Task: estimate the PBE+U result for KNiZrF7 (No. 63).
Answer: unit cell volume 588.0 Å³ and number of formula units Z 4

Task: estimate the GGA-PBEsol result for SbGaPAs (No. 156).
Answer: unit cell volume 106.7 Å³, number of formula units Z 1 and volume per atom 26.68 Å³